DFT results

Within SevenNet-l3i5 (machine-learned potential), Pb2LaNbO6 (space group Fm-3m) is found to have a conventional cell volume of 657.8 Å³, a number of formula units Z of 4 and a volume per atom of 16.45 Å³.

Within r2SCAN, zinc silicate (space group I-42m) is found to have a conventional cell volume of 172.7 Å³ and a number of formula units Z of 2.